{"compound": "Li3BN2", "space_group": "P2_1/c, no. 14", "system": "nitrogen vacancy (VN), Wyckoff 4e, x = 0.49, y = 0.2, z = 0.13", "method": "DD-RSH-CAM", "remark": "further charges may be stable", "(+1/0) CTL above the VBM [eV]": 4.33, "(+1/0) CTL below the CBM [eV]": 1.59, "(0/−1) CTL above the VBM [eV]": 5.04, "(0/−1) CTL below the CBM [eV]": 0.88, "(−1/−2) CTL above the VBM [eV]": 5.58, "(−1/−2) CTL below the CBM [eV]": 0.34}
{"compound": "BiInS3", "space_group": "Pnma", "method": "HSE06+D3", "mean atomic volume [Å³ per atom]": 22.8}
{"compound": "ScHfZrAl", "space_group": "Pmmm, no. 47", "method": "r2SCAN meta-GGA", "remark": "metallic, and in good metals electrons carry most of the heat", "Pugh's ratio B/G": 1.74, "compressional wave velocity [km s⁻¹]": 4.88, "transverse sound velocity [km s⁻¹]": 2.78, "average acoustic velocity [km s⁻¹]": 3.09, "Debye temperature θD [K]": 335, "lower limit of lattice thermal conductivity [W/(m K)]": 0.77}
{"compound": "LaMg7Ag5", "space_group": "Imm2, no. 44", "method": "r2SCAN meta-GGA", "mean La Bader volume [Å3]": 26.9, "mean Mg Bader volume [Å3]": 10.3, "mean Ag Bader volume [Å3]": 33.9}
{"compound": "BiAuSeS", "space_group": "R3m", "method": "r²SCAN shifted to the HSE06 gap + spin-orbit coupling", "theoretical absorption onset relative to the band gap [eV]": 0.74, "energy at which direct absorption first reaches 10 per micrometre [eV]": 1.97, "direct-transition absorption coefficient α(589 nm) [per μm]": 20, "photovoltaic efficiency limit of a 0.5 μm film from direct optical transitions [%]": 12.2}
{"compound": "Ba2SrPd2", "space_group": "R-3, no. 148", "method": "r2SCAN meta-GGA", "mean atomic volume [Å³ per atom]": 34.3}
{"compound": "U3Pt4", "space_group": "R-3, no. 148", "method": "r2SCAN meta-GGA", "ωp [eV]": 2.35, "r.m.s. Fermi speed [×10⁵ m/s]": 1.84, "λ × ρ0 [×10⁻¹⁶ Ω m²]": 19.9, "lowest free-carrier plasma energy [eV]": 2.05, "maximum plasma energy ħω_p [eV]": 2.86, "product of resistivity and electron mean free path along the most favourable axis [×10⁻¹⁶ Ω m²]": 14.5}
{"compound": "La3Zn2Ga4", "space_group": "C2/m, no. 12", "method": "r2SCAN meta-GGA", "g(EF) [per eV per atom]": 0.60}